Calculated properties

ScZrN (space group R3m) was studied in linear response in PBEsol, where its electron-phonon mass enhancement parameter λ equals 0.28.

Within linear response in PBEsol, Ca2GaAlSi2 (space group Imm2) is found to have an electron-phonon mass enhancement parameter λ of 1.31.

Within linear response in PBEsol, Pb4As3 (space group R-3m) is found to have an electron-phonon mass enhancement parameter λ of 0.45.

Within linear response in r2SCAN, LiPdH (space group P4/mmm) is found to have an electron-phonon mass enhancement parameter λ of 0.39.

ScZrCd (space group I4mm) was studied in linear response in PBEsol, where its electron-phonon mass enhancement parameter λ equals 0.34.

Within linear response in PBEsol, ZrBeB (space group P63/mmc) is found to have an electron-phonon mass enhancement parameter λ of 0.42.

Within linear response in r2SCAN, D019 Ti3In is found to have an electron-phonon mass enhancement parameter λ of 0.31.

Zr6N (space group P-31m) was studied in linear response in PBEsol, where its electron-phonon mass enhancement parameter λ equals 0.82.

ScMoB3 (space group Cmcm) was studied in linear response in r2SCAN, where its electron-phonon mass enhancement parameter λ equals 0.31.

ZrCu4Ag (space group F-43m) was studied in linear response in PBEsol, where its electron-phonon mass enhancement parameter λ equals 0.48.

Within linear response in PBEsol, ScMoC2 (space group R-3m) is found to have an electron-phonon mass enhancement parameter λ of 0.93.

Hf4MoPd (space group P4/mmm) was studied in linear response in PBEsol, where its electron-phonon mass enhancement parameter λ equals 1.01.